At the hybrid DFT (HSE06) level, TaNbCo6 [Pmm2] (remark: other calculations of this phase find no net moment) shows a total moment μ_tot of 8.09 μB per formula unit.
At the mTASK level, Co3Ni [P-6m2] shows a total magnetic moment of 6.31 μB per formula unit.
At the r²SCAN+rVV10 level, NaYMgGe2Se6 [P312] shows a total magnetic moment per formula unit of 0.00 μB.
At the DFT (r2SCAN) level, TiPd4In3 [I4/mmm] shows a net magnetic moment of 0.00 μB per formula unit.
According to DFT (r2SCAN), Ba4Nb2O9 [P6_3/m] has a total spin moment of 0.00 μB per formula unit.
According to DFT (r2SCAN), La3Ga5HfO14 [P321] has a net magnetic moment of 0.00 μB per formula unit.
At the vdW-DF2 level, CsNiCl3 [P63/mmc] (remark: other calculations of this phase find no net moment) shows a total spin moment of 2.0 μB/formula unit.
According to PBEsol+SOC, UFeS3 [Cmcm] (remark: another spin order may be lower) has a total magnetization per formula unit of 1.77 Bohr magnetons.
At the r²SCAN+D4 level, ScGeH3CO3 [R-3] shows a magnetic moment of 0.00 μB per formula unit.
According to r²SCAN+U, SrMg30CrO32 [P4/mmm] has a total spin moment of 4.00 μB per formula unit.
According to DFT-PBEsol, Fe8Ga [I4/mmm] has a net moment per formula unit of 16.04 μB.
According to DFT (r2SCAN), Hf2CoIn [C2/m] has a magnetic moment of 0.00 μB per formula unit.
At the r²SCAN+rVV10 level, KBa4Sb3O [I4/mcm] shows a magnetic moment of 0.00 μB/formula unit.
According to r²SCAN+rVV10, Rb2AgTmCl6 [Fm-3m] (remark: 4f moments left out) has a magnetic moment of 0.00 μB per formula unit.
At the DFT (r2SCAN) level, Cs2KIrBr6 [Fm-3m] shows a magnetic moment of 0.00 μB per formula unit.
According to DFT (r2SCAN), TbPt2Cu3 [P6/mmm] (remark: 4f moments left out) has a total magnetization per formula unit of 0.00 Bohr magnetons.